Calculated properties

formula & theory & specific surface energy [J m-2] & critical Δμ for surface clearing [eV] & mean surface stress [N/m] & distance to the nearest phase boundary [eV] & segregation energy ΔE$_{seg}$ [eV] \\
\hline
Bi in Si(001) at −2% strain under Br at Δμ = −0.42 eV & LDA & 0.674 & -1.08 & 0.273 & 0.66 & -1.88 \\